DFT results

crystal; space group; case; method; remark; result; measured
Al2Au5Cu5; C2/m; -; r2SCAN; -; "energy above the convex hull 11 meV per atom; cohesive energy Ec 3.82 eV atom⁻¹; DOS(EF) 0.30 per eV per atom; unenhanced Sommerfeld coefficient γ 8.6 mJ/(mol K²); density 12.92 g/cm3; ΔEf with SOC -0.192 eV atom⁻¹"; -
MgSn2Sr2; C2/m; -; r2SCAN; -; "energy above the convex hull 37 meV per atom; cohesive energy Ec 3.05 eV atom⁻¹; DOS(EF) 0.10 per eV per atom; unenhanced Sommerfeld coefficient γ 1.20 mJ/(mol K²); density 4.55 g/cm3; ΔEf with SOC -0.683 eV atom⁻¹"; -
orthorhombic F3Y; Pnma; -; r2SCAN; -; "isochoric heat capacity CV at T = 50 K 10.4 J/(mol K); isochoric heat capacity CV at T = 100 K 37.6 J/(mol K); isochoric heat capacity CV at T = 200 K 72.0 J/(mol K); isochoric heat capacity CV at T = 298 K 85.2 J/(mol K); isochoric heat capacity CV at T = 600 K 95.6 J/(mol K); isochoric heat capacity CV at T = 1000 K 98.4 J/(mol K)"; heat capacity 86.9 J/(mol K) (298 K)
Rh3Ti; P63/mmc; -; r2SCAN; -; "energy above the convex hull 23 meV per atom; cohesive energy Ec 5.90 eV atom⁻¹; DOS(EF) 0.76 per eV per atom; unenhanced Sommerfeld coefficient γ 7.16 mJ/(mol K²); density 10.58 g/cm3"; Rh3Ti (Pm-3m): Sommerfeld coefficient 11.4 mJ/(mol K²) (low-temperature specific heat), density 10.51 g/cm³
Co8Cu4HfNb3; Pm-3m; in the HfNb3Co8Al4 lattice; PBEsol+DMFT; -; Sommerfeld coefficient γ 15.98 mJ/(mol K²); -
Rb2PbThSe4; P2/m; -; r2SCAN+rVV10; -; "isochoric heat capacity CV at T = 50 K 108.8 J/(mol K); isochoric heat capacity CV at T = 100 K 166.4 J/(mol K); isochoric heat capacity CV at T = 200 K 190.4 J/(mol K); isochoric heat capacity CV at T = 298 K 195.2 J/(mol K); isochoric heat capacity CV at T = 600 K 198.4 J/(mol K); isochoric heat capacity CV at T = 1000 K 199.2 J/(mol K)"; -
MgPd6Sc5; Immm; -; r2SCAN; -; "energy above the convex hull 0.0 meV per atom; cohesive energy Ec 4.75 eV atom⁻¹; DOS(EF) 0.54 per eV per atom; unenhanced Sommerfeld coefficient γ 15.1 mJ/(mol K²); density 6.99 g/cm3"; -
L12 GaNi3; -; -; r2SCAN, harmonic; -; "r2SCAN first phonon gap ω_top/ω_bottom (no gap = 1) 1; zero-point energy (r2SCAN) 36.3 meV per atom; r2SCAN vibrational entropy at 298 K 114.4 J/(mol K)"; -
Ru2P; P-62m; -; r2SCAN; -; "energy above the convex hull 65 meV per atom; cohesive energy Ec 5.73 eV atom⁻¹; DOS(EF) 0.75 per eV per atom; unenhanced Sommerfeld coefficient γ 5.28 mJ/(mol K²); density 9.80 g/cm3"; Ru2P (Pnma): density 9.855 g/cm³ (x-ray)
B4CuEr2O10; P21/c; -; r2SCAN; -; "isochoric heat capacity CV at T = 50 K 27 J/(mol K); isochoric heat capacity CV at T = 100 K 80 J/(mol K); isochoric heat capacity CV at T = 200 K 177 J/(mol K); isochoric heat capacity CV at T = 298 K 250 J/(mol K); isochoric heat capacity CV at T = 600 K 357 J/(mol K); isochoric heat capacity CV at T = 1000 K 398 J/(mol K)"; -
MoRu3Al2; P4/mmm; -; r2SCAN; -; "energy above the convex hull 55 meV per atom; cohesive energy Ec 5.80 eV atom⁻¹; DOS(EF) 0.63 per eV per atom; unenhanced Sommerfeld coefficient γ 8.94 mJ/(mol K²); density 9.12 g/cm3"; -
N3TaTi2; Immm; -; PBEsol+DMFT; -; Sommerfeld coefficient γ 6.660 mJ/(mol K²); -
GaNbZn2; P4/mmm; -; PBEsol+DMFT; -; Sommerfeld coefficient γ 2.276 mJ/(mol K²); -
a-In0.75Zn0.25O1.38; -; -; r2SCAN+rVV10; a learned potential made the glass; "phonon entropy Sph (T = 300 K) 2.75 k_B per atom; zero point energy EZP 58.8 meV per atom"; -
a-C-B-H (42 at.% B and 10 at.% H, balance C, mass density 1.727 g cm⁻³); -; -; r2SCAN+rVV10; a learned potential made the glass; "phonon entropy Sph (T = 300 K) 0.867 k_B per atom; zero point energy EZP 150 meV per atom"; -
CuScZr; I4mm; -; r2SCAN; -; "energy above the convex hull 84 meV per atom; cohesive energy Ec 4.63 eV atom⁻¹; DOS(EF) 1.05 per eV per atom; unenhanced Sommerfeld coefficient γ 7.44 mJ/(mol K²); density 5.72 g/cm3"; -